{"formula": "Ca4La2Bi3O2", "sg": "I4/mmm", "xc": "r²SCAN+rVV10", "avg. Bader vol. (Ca) [Å^3]": 14.1, "avg. Bader vol. (La) [Å^3]": 25.3, "avg. Bader vol. (Bi) [Å^3]": 50.8, "avg. Bader vol. (O) [Å^3]": 17.2}
{"formula": "HgGeBr2", "sg": "#160", "xc": "HSE06", "calculated Eg^dir [eV]": 2.67, "calculated Eg (with SOC) [eV]": 1.99, "calculated lowest direct energy gap with spin–orbit effects [eV]": 2.63}
{"formula": "ZrInCuTe4", "sg": "#156", "xc": "r²SCAN+rVV10", "net spin moment [μB/atom]": 0.00}
{"formula": "Ag3Mn", "sg": "#129", "xc": "r2SCAN", "cell volume per atom [Å³ per atom]": 16.8}
{"formula": "LuSbI6", "sg": "#5", "case": "-1% biaxial strain in the (001) plane", "xc": "r²SCAN+D3(BJ)", "ΔE vs. the undeformed cell [meV atom⁻¹]": 0.896, "average in-plane normal stress (+ tensile, − compressive) [GPa]": -0.349}
{"formula": "Sc3NaCs2F12", "sg": "#166", "xc": "r2SCAN", "avg. Bader vol. (Cs) [Å^3]": 41.8, "avg. Bader vol. (Na) [Å^3]": 8.2, "avg. Bader vol. (Sc) [Å^3]": 8.0, "avg. Bader vol. (F) [Å^3]": 17.2}
{"formula": "Ba8CsO8", "sg": "#65", "xc": "r²SCAN+rVV10", "surface energy weighted by Wulff facet area fractions [J/m2]": 0.23, "area fraction of the dominant facet family in the Wulff shape [%]": 63, "flatness of the equilibrium crystal habit": 3.5, "Wulff shape elongation": 1.08, "Wulff crystal sphericity": 0.68, "E_f of a 5 nm nanoparticle [eV atom⁻¹]": -2.514}
{"formula": "SnPd3Y4", "sg": "#25", "xc": "r2SCAN", "shear modulus μ [GPa]": 22.1, "Young's modulus [GPa]": 60.7, "transverse contraction ratio": 0.38, "theoretical density [g/cm³]": 6.94, "bulk modulus of elasticity [GPa]": 79.9, "universal anisotropy index A^U": 2.0}